DFT results

Pd5Ti3 (space group P4/mmm, #123) was studied in r²SCAN, where its unscreened plasma energy of free electrons equals 3.76 eV, its least unscreened plasma energy over polarisations equals 2.69 eV, its lowest plasmon equals 10.89 eV, its sunlight absorbed by an opaque piece equals 48 %, its daylight through a 10 nm film equals 20 % and its width of hyperbolic range equals 0.00 eV. Within r²SCAN, Zn6Ni6Sr (space group Immm, #71) is found to have a unscreened plasma energy of free electrons of 3.74 eV, a least unscreened plasma energy over polarisations of 2.79 eV, a lowest plasmon of 12.60 eV, a plasmonic quality −ε1/ε2 at 633 nm of 0.53, a sunlight absorbed by an opaque piece of 35 % and a daylight through a 10 nm film of 28 %. Within r²SCAN, Rh2Ca3Ba2 (space group C2/m, #12) is found to have a unscreened plasma energy of free electrons of 2.53 eV, a least unscreened plasma energy over polarisations of 2.02 eV, a lowest plasmon of 8.77 eV, a plasmonic quality −ε1/ε2 at 633 nm of 0.02, a sunlight absorbed by an opaque piece of 48 % and a daylight through a 10 nm film of 29 %. Within r²SCAN, AlCaSr2 (space group P4/mmm, #123) is found to have a unscreened plasma energy of free electrons of 3.39 eV, a least unscreened plasma energy over polarisations of 3.27 eV, a lowest plasmon of 9.19 eV, a plasmonic quality −ε1/ε2 at 633 nm of 1.4, a sunlight absorbed by an opaque piece of 33 % and a daylight through a 10 nm film of 60 %. Within r²SCAN, Sn3PdMg (space group C2/m, #12) is found to have a unscreened plasma energy of free electrons of 4.27 eV, a least unscreened plasma energy over polarisations of 3.39 eV, a lowest plasmon of 13.14 eV, a plasmonic quality −ε1/ε2 at 633 nm of 0.34, a sunlight absorbed by an opaque piece of 30 % and a daylight through a 10 nm film of 15 %. Zr6SiTe2 (space group P-62m, #189) was studied in r²SCAN, where its unscreened plasma energy of free electrons equals 2.09 eV, its lowest plasmon equals 17.63 eV, its plasmonic quality −ε1/ε2 at 633 nm equals 0.16, its sunlight absorbed by an opaque piece equals 43 %, its daylight through a 10 nm film equals 23 % and its width of hyperbolic range equals 0.00 eV. InMnRh2 (space group Fm-3m, #225) was studied in r²SCAN, where its unscreened plasma energy of free electrons equals 3.64 eV, its lowest plasmon equals 13.03 eV, its sunlight absorbed by an opaque piece equals 43 %, its daylight through a 10 nm film equals 25 % and its mean interband ε2 from 800 to 2500 nm equals 36. Sn2In2Ag3 (space group C2/m, #12) was studied in r²SCAN, where its unscreened plasma energy of free electrons equals 5.84 eV, its least unscreened plasma energy over polarisations equals 5.53 eV, its lowest plasmon equals 11.51 eV, its plasmonic quality −ε1/ε2 at 633 nm equals 0.92, its sunlight absorbed by an opaque piece equals 24 % and its daylight through a 10 nm film equals 19 %. Within r²SCAN, RhCoAs (space group F-43m, #216) is found to have a unscreened plasma energy of free electrons of 4.90 eV, a lowest plasmon of 21.20 eV, a plasmonic quality −ε1/ε2 at 633 nm of 0.29, a sunlight absorbed by an opaque piece of 40 %, a daylight through a 10 nm film of 24 % and a mean interband ε2 from 800 to 2500 nm of 27. Pt6SrNaB2 (space group P6/mmm, #191) was studied in r²SCAN, where its unscreened plasma energy of free electrons equals 5.30 eV, its least unscreened plasma energy over polarisations equals 4.38 eV, its lowest plasmon equals 11.06 eV, its plasmonic quality −ε1/ε2 at 633 nm equals 0.32, its sunlight absorbed by an opaque piece equals 36 % and its daylight through a 10 nm film equals 23 %. Within r²SCAN, NbFe4Si2 (space group P42/mnm) is found to have a unscreened plasma energy of free electrons of 3.03 eV, a least unscreened plasma energy over polarisations of 2.83 eV, a lowest plasmon of 19.28 eV, a sunlight absorbed by an opaque piece of 42 %, a daylight through a 10 nm film of 19 % and a width of hyperbolic range of 0.00 eV. Within r²SCAN, Cr2LuSi2 (space group I4/mmm, #139) is found to have a unscreened plasma energy of free electrons of 3.12 eV, a least unscreened plasma energy over polarisations of 2.67 eV, a lowest plasmon of 17.97 eV, a sunlight absorbed by an opaque piece of 50 %, a daylight through a 10 nm film of 24 % and a width of hyperbolic range of 0.00 eV. Within r²SCAN, TiCuAu2 (space group Pmmn) is found to have a unscreened plasma energy of free electrons of 4.16 eV, a least unscreened plasma energy over polarisations of 3.51 eV, a lowest plasmon of 11.10 eV, a sunlight absorbed by an opaque piece of 44 %, a daylight through a 10 nm film of 29 % and a width of hyperbolic range of 0.00 eV. Within r²SCAN, Y6C2O3N (space group C2/m, #12) is found to have a unscreened plasma energy of free electrons of 3.76 eV, a least unscreened plasma energy over polarisations of 3.68 eV, a lowest plasmon of 1.31 eV, a width of clear window above plasmon of 0.18 eV, a sunlight absorbed by an opaque piece of 64 % and a daylight through a 10 nm film of 63 %. Within r²SCAN, InNi2Mg6 (space group Immm, #71) is found to have a unscreened plasma energy of free electrons of 4.25 eV, a least unscreened plasma energy over polarisations of 3.90 eV, a lowest plasmon of 11.43 eV, a plasmonic quality −ε1/ε2 at 633 nm of 0.46, a sunlight absorbed by an opaque piece of 28 % and a daylight through a 10 nm film of 18 %. Within r²SCAN+rVV10, MgY3Ca3Te8 (space group R-3m, #166) is found to have a unscreened plasma energy of free electrons of 2.33 eV, a least unscreened plasma energy over polarisations of 2.21 eV, a lowest plasmon of 0.84 eV, an interband onset of 1.10 eV, a width of clear window above plasmon of 0.26 eV and a sunlight absorbed by an opaque piece of 75 %.